First-principles data

V_S in 3R-WS₂ (on the 3a site, fractional coordinates 0, 0, 0.42) was studied in r²SCAN+rVV10 with HSE06 band edges, where its zero phonon line (hole capture at charge -1) equals 1.06 eV, its relaxation energy (hole capture at charge -1) equals 0.10 eV, its mean phonon energy (hole capture at charge -1) equals 21 meV, its lower bound on the Huang Rhys factor (hole capture at charge -1) equals 4.5, its classical barrier to nonradiative capture (hole capture at charge -1) equals 2.45 eV and its emission peak if radiative (hole capture at charge -1) equals 0.96 eV.